C6H18N2O6S2Zn (C2/c, No. 15) by r²SCAN+rVV10 -> hole mass (at 16° from c) 14 m_e
AuSb2H4F16 (P-1, No. 2) by r²SCAN+rVV10 -> hole mass (at 2° from a) 9.3 m_e
K2SrZn2H8 (R-3m, No. 166) by r²SCAN -> hole mass (in the ab plane) 1.6 m_e, hole mass (along c) 3.6 m_e
2H-AlN by r²SCAN -> hole mass (in the ab plane) 3.7 m_e, hole mass (along c) 0.42 m_e
Ir4Ge5 (P-4c2) by r²SCAN -> hole mass (in the ab plane) 0.70 m_e, hole mass (along c) 0.15 m_e
Nd2WO6 (P212121, No. 19) by r²SCAN -> hole mass (along a) 9.4 m_e, hole mass (along c) 17 m_e, hole mass (along b) 21 m_e
Na3PaV2Te6 (C2/m, No. 12) by r²SCAN+rVV10 -> hole mass (at 3° from c) 6.1 m_e, hole mass (at 3° from the normal to the bc plane) 12 m_e, hole mass (along b) 19 m_e
K2ErBiTe4 (P2/m, No. 10) by r²SCAN+rVV10 -> hole mass (along b) 0.38 m_e, hole mass (at 7° from a) 2.4 m_e, hole mass (at 7° from the normal to the ab plane) 5.3 m_e
NdTbCl3 (C2/m, No. 12) by r²SCAN+rVV10 -> hole mass (along b) 1.4 m_e, hole mass (along a) 1.5 m_e, hole mass (normal to the ab plane) 32 m_e
AgSc(CO3)2 (C2/c, No. 15) by r²SCAN -> hole mass (at 6° from c) 7.2 m_e, hole mass (at 6° from the normal to the bc plane) 19 m_e, hole mass (along b) 30 m_e
Tl2PbCeS4 (P2/m, No. 10) by r²SCAN+rVV10 -> hole mass (along b) 0.28 m_e, hole mass (along [101]) 0.47 m_e, hole mass (at 3° from [10−1]) 12 m_e
Rb2NaNpSe4 (P2/m) by r²SCAN+rVV10 -> hole mass (along b) 1.4 m_e, hole mass (at 2° from c) 20 m_e
InIBr4 (C2/c, No. 15) by r²SCAN+rVV10 -> hole mass (along a) 1.2 m_e, hole mass (normal to the ab plane) 14 m_e, hole mass (along b) 16 m_e
Na2Pb3PuSe6 (C2/m, No. 12) by r²SCAN+rVV10 -> hole mass (at 7° from [101]) 0.40 m_e, hole mass (at 7° from [10−1]) 1.2 m_e, hole mass (along b) 2.5 m_e
Sr2(CN2)BrCl (Cm, No. 8) by r²SCAN -> hole mass (at 3° from a) 1.2 m_e, hole mass (along b) 6.7 m_e, hole mass (at 3° from the normal to the ab plane) 24 m_e
LiAlF4 (P21/c, No. 14) by r²SCAN -> hole mass (at 6° from c) 1.5 m_e, hole mass (along b) 10 m_e, hole mass (at 6° from the normal to the bc plane) 30 m_e